Simulation summary

trigonal KCaPuF₆ in P-31c was studied in r2SCAN+U, where its energy above hull equals 139 meV/atom and its density equals 4.28 g/cm³.